First-principles data

NaBa4Sb3O [I4/mcm]; r2SCAN+rVV10; mean Bader charge (Na) 0.81 e; mean Bader charge (Ba) 1.31 e; mean Bader charge (Sb) -1.54 e; mean Bader charge (O) -1.45 e
Sc6Au5In [Immm]; r2SCAN; mean Bader charge (Sc) 1.62 e; mean Bader charge (Au) -1.77 e; mean Bader charge (In) -0.85 e
Pd2HfIn [P4/mmm]; r2SCAN; mean Bader charge (Pd) -1.05 e; mean Bader charge (Hf) 1.77 e; mean Bader charge (In) 0.32 e
CrIr5 [Cmmm]; r2SCAN; mean Bader charge (Cr) 1.14 e; mean Bader charge (Ir) -0.23 e
Mg3CuAu6 [P2_1/m]; r2SCAN; mean Bader charge (Mg) 1.64 e; mean Bader charge (Cu) 0.26 e; mean Bader charge (Au) -0.86 e
CaAg2Sn2 [C2/m]; r2SCAN; mean Bader charge (Ca) 1.44 e; mean Bader charge (Ag) -0.34 e; mean Bader charge (Sn) -0.38 e
MgZrAu4 [C2/m]; r2SCAN; mean Bader charge (Mg) 1.64 e; mean Bader charge (Zr) 1.86 e; mean Bader charge (Au) -0.88 e
Y2Ni3Ge [R-3m]; r2SCAN; mean Bader charge (Y) 1.51 e; mean Bader charge (Ni) -0.76 e; mean Bader charge (Ge) -0.74 e
LaNi2Al10 [Cmcm]; r2SCAN; mean Bader charge (La) 1.18 e; mean Bader charge (Ni) -2.11 e; mean Bader charge (Al) 0.30 e
Rb3CuO3 [P-1]; r2SCAN; mean Bader charge (Rb) 0.81 e; mean Bader charge (Cu) 1.13 e; mean Bader charge (O) -1.19 e
Ca2LaGa3 [Cmmm]; r2SCAN; mean Bader charge (Ca) 1.31 e; mean Bader charge (La) 1.21 e; mean Bader charge (Ga) -1.28 e
Na4Cr2O8·3H2O [Fdd2]; r2SCAN; mean Bader charge (Na) 0.90 e; mean Bader charge (Cr) 2.19 e; mean Bader charge (O) -1.06 e; mean Bader charge (H) 0.62 e
Y4AuZn2Al [R-3m]; r2SCAN; mean Bader charge (Y) 1.53 e; mean Bader charge (Au) -2.20 e; mean Bader charge (Zn) -1.22 e; mean Bader charge (Al) -1.50 e
Mg3NiPd2Ga3 [P-62m]; r2SCAN; mean Bader charge (Mg) 1.59 e; mean Bader charge (Ni) -0.92 e; mean Bader charge (Pd) -1.61 e; mean Bader charge (Ga) -0.21 e
RaCo2N2 [I4/mcm]; r2SCAN; mean Bader charge (Ra) 1.40 e; mean Bader charge (Co) 0.58 e; mean Bader charge (N) -1.28 e
La2Rh2In3 [C2/m]; r2SCAN; mean Bader charge (La) 1.36 e; mean Bader charge (Rh) -1.17 e; mean Bader charge (In) -0.13 e
TiTaAl [Pnma]; r2SCAN; mean Bader charge (Ti) 1.03 e; mean Bader charge (Ta) -0.78 e; mean Bader charge (Al) -0.25 e
Sr2Pd4AuSb3 [P-4m2]; r2SCAN; mean Bader charge (Sr) 1.45 e; mean Bader charge (Pd) -0.57 e; mean Bader charge (Au) -0.50 e; mean Bader charge (Sb) -0.04 e
W10O29 [P2/m]; r2SCAN+U; mean Bader charge (W) 3.21 e; mean Bader charge (O) -1.11 e
CoRh2InB [P4/mmm]; r2SCAN; mean Bader charge (Co) 0.25 e; mean Bader charge (Rh) -0.42 e; mean Bader charge (In) 0.76 e; mean Bader charge (B) -0.16 e
Ca3LaSn12 [P4/mmm]; r2SCAN; mean Bader charge (Ca) 1.33 e; mean Bader charge (La) 1.34 e; mean Bader charge (Sn) -0.44 e
CaPtZnGe2 [I-4m2]; r2SCAN; mean Bader charge (Ca) 1.42 e; mean Bader charge (Pt) -1.06 e; mean Bader charge (Zn) 0.32 e; mean Bader charge (Ge) -0.34 e
Zr2Ni3Zn [P6_3/mmc]; r2SCAN; mean Bader charge (Zr) 1.37 e; mean Bader charge (Ni) -0.79 e; mean Bader charge (Zn) -0.39 e
CaAu6Zn2 [P6/mmm]; r2SCAN; mean Bader charge (Ca) 1.48 e; mean Bader charge (Au) -0.45 e; mean Bader charge (Zn) 0.63 e